Calculated properties

Cu2ZnSnSeS3 (space group P1), holes | r2SCAN+SOC (remark: The undoped crystal's own electrons and holes change the coefficient by 10 μV/K or more up to 10¹⁹ per cm³ at 600 K and up to 10¹⁹ at 900 K, and the second set's often at heavier doping and lower temperature too. Those values, of which some even have their sign reversed, hang on the gap, and on giving electrons and holes the same relaxation time. r2SCAN usually makes a gap too narrow. HSE06 gives these bands a gap of 1.16 eV) | (PF/τ)_max (300 K) 16 ×10¹⁰ W/(m K² s) | (PF/τ)_max (600 K) 44 ×10¹⁰ W/(m K² s) | (PF/τ)_max (900 K) 68 ×10¹⁰ W/(m K² s)